First-principles data

Q: What does DFT-HSE06 give for orthorhombic ordered PbSe₀.₅S₁.₅ (space group Pma2)?
A: The unit cell volume (12 atoms) is 294.3 Å³.

Task: estimate the DFT-PBEsol result for RbCsHg2As2 (space group P-3m1).
Answer: cell volume V 196.9 Å³, number of atoms in the cell 6 and volume per atom 32.82 Å³

Task: estimate the DFT-PBEsol result for rhombohedral CaPdCuGa (space group R3m).
Answer: volume of the conventional unit cell (hexagonal axes, Z = 3) 231.5 Å³

Q: What does r2SCAN+SOC give for monoclinic ZrTa₅Al₃C₃ (space group Cm)?
A: The unit cell volume (24 atoms) is 352.3 Å³.

Task: estimate the DFT-r2SCAN result for orthorhombic Zr₃Cu₄Ge₄ (space group Immm).
Answer: cell volume V (Z = 2) 345.4 Å³ and volume per atom 15.70 Å³

Q: What does rSCAN give for cubic sodium hexafluoroscandate (space group Fm-3m)?
A: The cell volume V (40 atoms) is 567.0 Å³.

Task: estimate the HSEsol result for monoclinic BaAl₄Se₇ (space group Pc).
Answer: volume of the conventional unit cell (Z = 2) 620.9 Å³ and volume per atom 25.87 Å³

Task: estimate the MACE-MPA-0 (machine-learned potential) result for CrRu3Zn2 (space group P4/mmm).
Answer: conventional cell volume (6 atoms) 80.83 Å³

Q: What does DFT-PBE give for wurtzite BAs (space group P63mc)?
A: The unit-cell volume (Z = 2) is 55.79 Å³.

Q: What does r2SCAN+D3(BJ) give for NiAs-type SnCu (space group P6₃/mmc)?
A: The unit cell volume (Z = 2) is 73.01 Å³ and the volume per atom is 18.25 Å³.

Q: What does DFT-r2SCAN give for trigonal Ta₂W₄C₃N₃ (space group P3m1)?
A: The unit cell volume is 126.9 Å³ and the number of atoms in the cell is 12.

Q: What does DFT-r2SCAN give for trigonal K₆BeMoO₃F₈ (space group P3m1)?
A: The cell volume (Z = 1) is 319.6 Å³ and the volume per atom is 16.82 Å³.